Computed values

[r²SCAN+rVV10] monoclinic K₅H₃Br₂ (space group No. 12): energy above the convex hull = 17 meV atom⁻¹, cohesive energy per atom = 2.42 eV per atom, theoretical density = 2.16 g/cm3
[r²SCAN+rVV10] rhombohedral Ag₂PbSnCl₆ (space group No. 146): energy above the convex hull = 47 meV atom⁻¹, cohesive energy per atom = 3.10 eV per atom, theoretical density = 4.68 g/cm3, ΔHf (incl. SOC) = -0.991 eV per atom